Calculated properties

Q: What does r²SCAN give for BaCaMnS<sub>3</sub> in Pnma?
A: The average Bader charge of Ba is 1.47 e, the average Bader charge of Ca is 1.56 e, the average Bader charge of Mn is 1.12 e and the average Bader charge of S is -1.38 e.

Task: estimate the r²SCAN+rVV10 result for C<sub>12</sub>H<sub>12</sub>N<sub>4</sub>NiO<sub>4</sub> in Fddd.
Answer: average Bader charge of Ni 1.31 e, average Bader charge of C 0.54 e, average Bader charge of O -1.24 e, average Bader charge of N -1.33 e and average Bader charge of H 0.21 e